First-principles data

Crystal & Symmetry & Theory & Result \\
\hline
BaAl4 & I4/mmm & GGA-PBEsol & unit-cell volume 229.3 Å³; number of atoms in the cell 10; volume per atom 22.93 Å³ \\
tetragonal PbSi$_2$N$_4$ & I-42d & PET-OMat-S (machine-learned potential) & unit cell volume (Z = 4) 338.0 Å³; volume per atom 12.07 Å³ \\
RuAl & P2/m & HSE06 & unit cell volume (6 atoms) 81.56 Å³; volume per atom 13.59 Å³ \\
tetragonal Ta$_2$MoRh & P4/mmm & GGA-PBEsol & volume of the conventional unit cell (Z = 1) 63.94 Å³ \\
cubic Tl$_3$TaS$_4$ & I-43m & RPBE & volume of the conventional unit cell (16 atoms) 528.6 Å³; volume per atom 33.04 Å³ \\
orthorhombic Li$_2$TiO$_3$ & Immm & rigid-ion Morse (force field) & unit cell volume (Z = 2) 106.0 Å³ \\
Li2SiO3 & Cmc21 & r²SCAN & conventional cell volume 234.0 Å³; number of formula units Z 4; volume per atom 9.750 Å³ \\
orthorhombic Mg$_3$LaY$_2$Ir$_3$ & Amm2 & PET-OMat-S (machine-learned potential) & volume of the conventional unit cell (18 atoms) 384.2 Å³ \\
Fe3NiO4 & Pm-3m & GGA-PBE & volume of the unit cell (8 atoms) 79.14 Å³; volume per atom 9.893 Å³ \\
rhombohedral La$_2$ZnNiO$_6$ & R-3 & r²SCAN+U & cell volume (hexagonal axes) 345.3 Å³; number of formula units Z 3 \\
monoclinic Sr$_2$TaN$_3$ & C2/c & r²SCAN & cell volume (Z = 8) 853.4 Å³ \\
tetragonal Ba$_3$Mn$_2$As$_2$Te$_2$ & I4/mmm & r²SCAN+rVV10 & unit cell volume 526.7 Å³; number of formula units Z 2; volume per atom 29.26 Å³ \\
Li2Fe3O5 & C2/m & r²SCAN+U & conventional cell volume (20 atoms) 183.6 Å³ \\
hexagonal MoRh & P-6m2 & r²SCAN+SOC & conventional cell volume 29.07 Å³; number of formula units Z 1; volume per atom 14.53 Å³ \\
rhombohedral BaMgAg$_2$ & R-3m & PET-OMat-S (machine-learned potential) & volume of the unit cell (hexagonal axes) 348.6 Å³; number of atoms in the cell 12 \\
tetragonal La$_2$NiRh$_3$Si$_4$ & P-4m2 & r²SCAN & unit-cell volume 173.3 Å³; number of atoms in the cell 10 \\